DFT results

DyAsSe [Pnma] / DFT (r2SCAN) / real permittivity ε′ at 633 nm 4.4 / absorptive part ε2 of the complex permittivity for 633 nm light 17
Sc₂HfIr₉ [P4/mmm] / DFT (r2SCAN) / real permittivity ε′ at 633 nm -6.2 / absorptive part ε2 of the complex permittivity for 633 nm light 28
Ca₄AuN₂ [Cmcm] / DFT (r2SCAN) / real permittivity ε′ at 633 nm 6.5 / absorptive part ε2 of the complex permittivity for 633 nm light 6.2
YRhCu₄ [Cmmm] / DFT (r2SCAN) / real permittivity ε′ at 633 nm -10 / absorptive part ε2 of the complex permittivity for 633 nm light 27
Zr₈NiCu₃ [P4/mmm] / DFT (r2SCAN) / real permittivity ε′ at 633 nm -1.8 / absorptive part ε2 of the complex permittivity for 633 nm light 22
Ti8C3N [P63mc] / DFT (r2SCAN) / real permittivity ε′ at 633 nm -1.2 / absorptive part ε2 of the complex permittivity for 633 nm light 16
LaPt₂CuGa [I4̄m2] / DFT (r2SCAN) / real permittivity ε′ at 633 nm -0.75 / absorptive part ε2 of the complex permittivity for 633 nm light 15
HfRuIr₆ [P4/mmm] / DFT (r2SCAN) / real permittivity ε′ at 633 nm -7.2 / absorptive part ε2 of the complex permittivity for 633 nm light 35
ScNbB4 [Immm] / DFT (r2SCAN) / real permittivity ε′ at 633 nm -1.1 / absorptive part ε2 of the complex permittivity for 633 nm light 20
Pd₅GeSi [P4/mmm] / DFT (r2SCAN) / real permittivity ε′ at 633 nm -11 / absorptive part ε2 of the complex permittivity for 633 nm light 24
Au₁₁Bi₃ [Immm] / DFT (r2SCAN) / real permittivity ε′ at 633 nm -15 / absorptive part ε2 of the complex permittivity for 633 nm light 25
Rh₂Cu [P3̄m1] / DFT (r2SCAN) / real permittivity ε′ at 633 nm -24 / absorptive part ε2 of the complex permittivity for 633 nm light 24
YMgIn₂ [P4/mmm] / DFT (r2SCAN) / real permittivity ε′ at 633 nm -7.9 / absorptive part ε2 of the complex permittivity for 633 nm light 36
Fe2NbGe [Fm-3m] / DFT (r2SCAN) / real permittivity ε′ at 633 nm 7.4 / absorptive part ε2 of the complex permittivity for 633 nm light 24
Cu₂Sb₂Se₅ [C2/m] / r2SCAN+rVV10 / real permittivity ε′ at 633 nm 12 / absorptive part ε2 of the complex permittivity for 633 nm light 8.3
SrRu₂C₂ [Fddd] / DFT (r2SCAN) / real permittivity ε′ at 633 nm 11 / absorptive part ε2 of the complex permittivity for 633 nm light 19
La3Ir3Si [C2/m] / DFT (r2SCAN) / real permittivity ε′ at 633 nm 4.7 / absorptive part ε2 of the complex permittivity for 633 nm light 22
SrLa₈Co₄ [I4/m] / DFT (r2SCAN) / real permittivity ε′ at 633 nm -3.7 / absorptive part ε2 of the complex permittivity for 633 nm light 21
WP₂ [C2/m] / DFT (r2SCAN) / real permittivity ε′ at 633 nm 18 / absorptive part ε2 of the complex permittivity for 633 nm light 11
NiRu₃Al₄ [Pmmm] / DFT (r2SCAN) / real permittivity ε′ at 633 nm 0.64 / absorptive part ε2 of the complex permittivity for 633 nm light 13
ScVC₂ [P6₃/mmc] / DFT (r2SCAN) / real permittivity ε′ at 633 nm 1.5 / absorptive part ε2 of the complex permittivity for 633 nm light 10
CaPtAu3 [Cmcm] / DFT (r2SCAN) / real permittivity ε′ at 633 nm -1.8 / absorptive part ε2 of the complex permittivity for 633 nm light 18
BaAu₂Zn₃ [P6/mmm] / DFT (r2SCAN) / real permittivity ε′ at 633 nm -15 / absorptive part ε2 of the complex permittivity for 633 nm light 12
Ca₂LaPt₂ [P2₁/m] / DFT (r2SCAN) / real permittivity ε′ at 633 nm -3.4 / absorptive part ε2 of the complex permittivity for 633 nm light 12
ThSi2-type BaGe2 [I41/amd] / DFT (r2SCAN) / real permittivity ε′ at 633 nm -2.2 / absorptive part ε2 of the complex permittivity for 633 nm light 9.9
Y₃Mg₃NiPt₂ [P6̄2m] / DFT (r2SCAN) / real permittivity ε′ at 633 nm -0.16 / absorptive part ε2 of the complex permittivity for 633 nm light 21
HfTi₂Ni₂ [P4/mbm] / DFT (r2SCAN) / real permittivity ε′ at 633 nm -3.4 / absorptive part ε2 of the complex permittivity for 633 nm light 20